First-principles data

skutterudite PrRu4As12 / r2SCAN / interband ε2 (3 eV): 22 / interband ε2 (5 eV): 14
a-Zr41Be23Ti14Cu12Ni10 / r2SCAN (remark: a learned potential made the glass) / harmonic heat capacity (500 K): 0.400 J/(g K) / harmonic heat capacity (600 K): 0.405 J/(g K)
tetragonal Mn7AuN2 (manganese gold nitride) in P4/mmm, tetragonal / r2SCAN / electrons per atom (filled shells, Mn 3d): 5.5 / band centre from the Fermi level (filled shells, Mn 3d): -3.31 eV / electrons per atom (filled shells, Au 5d): 9.6 / band centre from the Fermi level (filled shells, Au 5d): -5.29 eV / electrons per atom (filled shells, N 2p): 4.4 / band centre from the Fermi level (filled shells, N 2p): -6.22 eV
L12 VRh3, at 300 K / r2SCAN / cubic forces at classical thermal displacements percent of harmonic: 15 / four phonon percent of heat carrying phonons scattering: 25 / tunnelling percent of conductivity: 1